Simulation summary

With r2SCAN, we obtain for tetragonal Fe14GaSi (space group P4/mmm) (remark: elastically unstable) an elastic constant (C11) of 354 GPa, an elastic constant (C12) of 36.9 GPa, an elastic constant (C13) of 114 GPa, an elastic constant (C33) of 267 GPa, an elastic constant (C44) of 70.0 GPa and an elastic constant (C66) of -16.4 GPa.

With r2SCAN, we obtain for monoclinic Rb2Ti4O9 (space group C2/m) a depth of the self-trapped electron's level of 1.25 eV, an electron self-trapping energy of 0.45 eV and a depth of the level of an electron self-trapped on Ti of 1.25 eV.

Calculations on orthorhombic CsZnMnF6 (space group Imma) with r2SCAN+U yield an electron density of states mass of 10 m_e, an effective density of conduction states at 300 K of 8.4e+20 per cm³, a distance to the next conduction band of its spin of 0.00 eV, a hole mass of 7.9 m_e, a hole density of states mass of 9.5 m_e and an effective density of valence states at 300 K of 7.3e+20 per cm³.

With SevenNet-l3i5 (machine-learned potential), we obtain for monoclinic InLaAu2Zn2 (space group C2/m) a bulk modulus of 74 GPa.